orthorhombic Cu2GeSe3 in Imm2 / DFT (PBE) / formation energy from the elements -0.25 eV atom⁻¹ [expt.: formation enthalpy -173.9 kJ/mol (298 K, EMF)]
1T-Ta2CS2 / r²SCAN+rVV10 / mass per unit volume 9.10 g/cm3 / formation energy with respect to competing phases -40 meV atom⁻¹ / E_coh 7.14 eV atom⁻¹ / density of states at the Fermi energy 0.27 per eV per atom